DFT results

| compound | case | functional | remark | result |
|---|---|---|---|---|
| Y40O60 glass | Ag at an interstitial site (Ag_i), average over sites | HSE06 | this method missed its lab check; a learned potential made the glass; often inside a band | vertical level position in the gap measured from E_V, charge change +2 to +3 -0.30 eV; unrelaxed charge transition level, energy below E_CBM, +2 → +3 in the +2 geometry 5.47 eV; vertical level position in the gap measured from E_V, charge change +1 to +2 -0.11 eV; unrelaxed charge transition level, energy below E_CBM, +1 → +2 in the +1 geometry 5.26 eV |
| Ta28.57O71.43 glass | Ta-site Mo (MoTa), average over sites | HSE06 | this method missed its lab check; a learned potential made the glass | vertical level position in the gap measured from E_V, charge change -1 to 0 2.45 eV; unrelaxed charge transition level, energy below E_CBM, -1 → 0 in the -1 geometry 2.44 eV; vertical level position in the gap measured from E_V, charge change -2 to -1 3.02 eV; unrelaxed charge transition level, energy below E_CBM, -2 → -1 in the -2 geometry 1.87 eV |
| Zr18.18Al18.18O63.64 glass | C at an interstitial site (C_i), average over sites | HSE06 | this method missed its lab check; a learned potential made the glass | vertical level position in the gap measured from E_V, charge change +3 to +4 0.76 eV; unrelaxed charge transition level, energy below E_CBM, +3 → +4 in the +3 geometry 4.47 eV; vertical level position in the gap measured from E_V, charge change +1 to +2 1.76 eV; unrelaxed charge transition level, energy below E_CBM, +1 → +2 in the +1 geometry 3.51 eV; vertical level position in the gap measured from E_V, charge change +1 to 0 4.73 eV; unrelaxed charge transition level, energy below E_CBM, +1 → 0 in the +1 geometry 0.54 eV |
| a-O0.5714In0.1429Ga0.1429Zn0.1429 | substitutional Sr on the Zn site, arithmetic mean over sites | HSE06 | this method missed its lab check; a learned potential made the glass; only 2 of 6 sites gave a value | vertical level position in the gap measured from E_V, charge change +1 to 0 1.99 eV; unrelaxed charge transition level, energy below E_CBM, +1 → 0 in the +1 geometry 0.75 eV |
| Hf33.33O66.67 glass | Hf-site Cr (CrHf), average over sites | HSE06 | this method missed its lab check; a learned potential made the glass; often inside a band | vertical level position in the gap measured from E_V, charge change 0 to +1 0.15 eV; unrelaxed charge transition level, energy below E_CBM, 0 → +1 in the 0 geometry 5.46 eV |
| Si33.33O66.67 glass | Zn at an interstitial site (Zn_i), average over sites | HSE06 | this method missed its lab check; a learned potential made the glass; HSE06 spreads holes too much in silica | vertical level position in the gap measured from E_V, charge change 0 to +1 2.12 eV; unrelaxed charge transition level, energy below E_CBM, 0 → +1 in the 0 geometry 5.37 eV |
| Zr33.33O66.67 glass | Zr-site Lu (LuZr), average over sites | HSE06 | this method missed its lab check; a learned potential made the glass | vertical level position in the gap measured from E_V, charge change 0 to -1 2.60 eV; unrelaxed charge transition level, energy below E_CBM, 0 → -1 in the 0 geometry 2.61 eV |
| Hf16.67Si16.67O66.67 glass | Si-site Sb (SbSi), average over sites | HSE06 | this method missed its lab check; a learned potential made the glass | vertical level position in the gap measured from E_V, charge change +1 to 0 5.09 eV; unrelaxed charge transition level, energy below E_CBM, +1 → 0 in the +1 geometry 0.85 eV; vertical level position in the gap measured from E_V, charge change 0 to +1 0.57 eV; unrelaxed charge transition level, energy below E_CBM, 0 → +1 in the 0 geometry 5.38 eV; vertical level position in the gap measured from E_V, charge change 0 to -1 3.83 eV; unrelaxed charge transition level, energy below E_CBM, 0 → -1 in the 0 geometry 2.11 eV |
| Zr16.67Si16.67O66.67 glass | B at an interstitial site (B_i), average over sites | HSE06 | this method missed its lab check; a learned potential made the glass; only 1 of 6 sites gave a value | vertical level position in the gap measured from E_V, charge change +3 to +2 5.06 eV; unrelaxed charge transition level, energy below E_CBM, +3 → +2 in the +3 geometry 0.57 eV; vertical level position in the gap measured from E_V, charge change +2 to +1 5.42 eV; unrelaxed charge transition level, energy below E_CBM, +2 → +1 in the +2 geometry 0.23 eV |